Within DFT (r2SCAN), LaAcO2Se in I4mm, tetragonal is found to have an ab-plane effective electron mass of 0.53 m_e and an effective electron mass in the c direction of 2.4 m_e.
Within r2SCAN+rVV10, Cs2SnO2 in P2_12_12_1, orthorhombic is found to have an electron effective mass along the a axis of 0.94 m_e, a conduction-band effective mass along b of 2.5 m_e and an effective electron mass in the c direction of 3.3 m_e.
Within r2SCAN+rVV10, NpBrCl4 in P-1, triclinic is found to have an electron effective mass at 24° from [1−1−1] of 7.8 m_e and an electron effective mass at 3° from [101] of 9.9 m_e.
Zr2ON2 in P1, triclinic was studied in DFT (r2SCAN), where its electron effective mass m* along a direction tilted 23° from the reciprocal axis b* equals 0.67 m_e, its conduction-band effective mass at 8° from the a axis equals 0.71 m_e and its m_e* at 8° from the ab-plane normal equals 0.79 m_e.
Within r2SCAN+rVV10, KInGa2Br8 in P-3, trigonal is found to have an ab-plane effective electron mass of 0.49 m_e and an effective electron mass in the c direction of 0.45 m_e.
Within r2SCAN+rVV10, C20H20AgF6N4Sb in I-4 is found to have an ab-plane effective electron mass of 4.3 m_e and an effective electron mass in the c direction of 1.6 m_e.
Within r2SCAN+U, SrCrF4 in I4/mcm, tetragonal is found to have an ab-plane effective electron mass of 2.2 m_e and an effective electron mass in the c direction of 1.6 m_e.
NaCdSbS3 in C2/c was studied in DFT (r2SCAN), where its conduction-band effective mass at 15° from the c axis equals 0.43 m_e, its electron effective mass m* along a direction tilted 15° from the reciprocal axis a* equals 0.53 m_e and its conduction-band effective mass along b equals 0.57 m_e.